Calculated properties

With DFT-r2SCAN, we obtain for the 189Os Mössbauer spectrum of CeOs2B2 (Fddd) an Os isomer shift relative to a ¹⁸⁹Ir source of -0.92 mm/s.
Calculations on CuPt2B (Imma) with PET-MAD-S 1.6 (machine-learned potential) yield a Voigt–Reuss–Hill shear modulus of 38.47 GPa, a VRH-averaged elastic modulus E of 107.2 GPa, a largest normal-mode wavenumber at the simulation cell's Brillouin-zone center of 472.2 1/cm, a νH of 0.393, a polycrystalline longitudinal sound velocity of 3.782 km/s and an aggregate shear-wave velocity VS of 1.587 km/s.
Calculations on Nb6Pd5Au (Immm) with DFT-r2SCAN yield an electronic density of states at the Fermi level N(EF) of 0.63 per eV per atom.
With DFT-HSE06, we obtain for SnAuIn (F-43m) a cell volume per atom of 24.5 Å³/atom.